DFT results

At the r2SCAN level, TaCrB4 [P6/mmm] shows a largest spin moment within a sphere of 2.44 μB.
At the r2SCAN level, monoclinic RbAu(IO$_{3}$)$_{4}$ [C2] (temperature: 600 K) shows a median speed (heat carriers along the worst direction) of 1.0 km/s and a median lifetime (heat carriers along the worst direction) of 4.2 ps.
At the r2SCAN level, the (110) surface of orthorhombic Ag$_{2}$BiSbSe$_{4}$ [Imma] (11.4 Å thick film) shows a surface electron affinity of 3.85 eV.
At the r2SCAN+rVV10 level, triclinic Zn$_{4}$In$_{3}$Al$_{3}$Sb$_{2}$N$_{12}$ [P1] shows a bulk modulus of 163 GPa.
According to OFR2, hexagonal BaRh$_{3}$Pb$_{2}$ [P6/mmm] (remark: doubtful: it includes the strain energy of another functional's geometry) has a formation energy of -0.25 eV/atom.
At the r2SCAN with HSE06 band edges level, Li on Hg's site in Mg2HgS3 [Fdd2] shows a transition level above valence band (+1/0) of 0.61 eV, a transition level below conduction band (+1/0) of 2.14 eV, a transition level above valence band (0/-1) of 0.66 eV and a transition level below conduction band (0/-1) of 2.09 eV.
At the r2SCAN+D3(BJ)-ATM level, cubic In$_{4}$SnTe$_{4}$ [Pa$\bar{3}$] shows a hole mass (harmonic mean over directions) of 0.285 m_e.
At the HSE06 level, F on N's site next to interstitial H in wurtzite GaN [P63mc] (remark: shallow levels aren't counted) shows a highest stable charge of 3 e and a lowest stable charge of 1 e.
At the DD-RSH-CAM level, La vacancy in La2Ag2O2TeSe [P4mm] (site 1a at 0 0 0.36) (remark: further charges may be stable) shows a transition level above valence band (+1/-2) of 0.14 eV, a transition level below conduction band (+1/-2) of 2.22 eV, a transition level above valence band (-2/-3) of 0.22 eV and a transition level below conduction band (-2/-3) of 2.14 eV.
According to r2SCAN, orthorhombic Nb$_{9}$Mn$_{2}$Ge$_{8}$ [Pnma] has a mean Bader charge (Nb) of 0.82 e, a mean Bader charge (Mn) of 0.48 e and a mean Bader charge (Ge) of -1.04 e.
According to r2SCAN, the (112) surface of infinite-layer SrCuO$_{2}$ [P4/mmm] has a surface ionization energy of 4.34 eV.
According to r2SCAN+rVV10 with HSE06 band edges, N at the S position in monoclinic Cs$_{3}$Pr$_{2}$PmS$_{6}$ [C2/m] (Wyckoff 8j, (x, y, z) = (0.23, 0.34, 0.69), defect E$_{f}$ minimized over growth conditions) (remark: further charges may be stable) has a formation energy with Fermi level in mid gap of 1.72 eV.
According to r2SCAN, trigonal Cu$_{2}$ScInO$_{4}$ [P$\bar{3}$m1] has a highest phonon frequency of 737 cm-1, a mean phonon frequency of 323 cm-1, a Debye temperature of the mean phonon frequency of 619 K, a widest phonon gap of 75 cm-1, a zero point energy of 60.0 meV/atom and an isochoric specific heat at 298 K of 0.451 J/(g K).
At the r2SCAN+rVV10 level, tetragonal Ba$_{2}$CaAg$_{3}$Sb$_{4}$ [P$\bar{4}$m2] shows an elastic constant (C11) of 79.0 GPa, an elastic constant (C12) of 40.2 GPa, an elastic constant (C13) of 36.0 GPa, an elastic constant (C33) of 80.4 GPa, an elastic constant (C44) of 27.4 GPa and an elastic constant (C66) of 20.5 GPa.
According to BEEF-vdW, a (001) slab of MoCoNi$_{2}$ (thickness ≈ 8 Å, indexed as {0001} in the underlying hexagonal cell) has a density of states within about 0.2 eV of the Fermi level of 0.864 states/eV per atom.
At the mBEEF level, Ti2Nb2Ru [I4/mmm] shows a volume of 16.0 Å³/atom.
According to r2SCAN, orthorhombic RhPdGe$_{2}$ [Pmn2$_{1}$] has a states at the Fermi level per eV per atom of its element (Rh 4d) of 0.51, a states at the Fermi level per eV per atom of its element (Pd 4d) of 0.19, a states at the Fermi level per eV per atom of its element (Ge 4s) of 0.044 and a states at the Fermi level per eV per atom of its element (Ge 4p) of 0.20.
According to HSE06, monoclinic C$_{10}$H$_{16}$O$_{5}$ [P2$_{1}$] has a calculated band gap of 5.87 eV.
According to r2SCAN, NaLi2BO3 [P21/c] has a formation energy of -2.34 eV/atom.
According to r2SCAN, orthorhombic Sr$_{2}$CuF$_{6}$ [Pba2] has a gap slope with pressure of -35.4 meV/GPa, a calculated gap slope with log volume of 2.42 eV, a calculated least direct gap slope with log volume of 2.42 eV, a log moment slope with log volume of 0.06 and a hydrostatic bulk modulus of 68.4 GPa.
When YNiO3 (phase not stated) is measured, the ordered moment is 1.4 μB (for Ni, Ni2+ site, expanded octahedra, neutron diffraction). At the r2SCAN level, orthorhombic YNiO$_{3}$ [Pnma] shows a largest atomic moment of 1.32 μB and a lead of parallel spins over the best other order of 11 meV per magnetic atom.
According to PBEsol, MgZn2Ir [Fm-3m] has a volume of 14.3 Å³/atom.
According to PBEsol, F at the O position (site 3 of 4) in lanarkite-type Pb$_{2}$MoO$_{5}$ (1 out of 20) has a net spin moment of the cell of 1 μB.
At the r2SCAN+rVV10 level, the Pb$_{2}$O$_{3}$(100) [P2$_{1}$/c]/YScO$_{3}$(001) [Pnma] interface shows a work of separation of 1.11 J/m², a shortest distance across of 2.21 Å and an interface dipole of -0.0899 eV.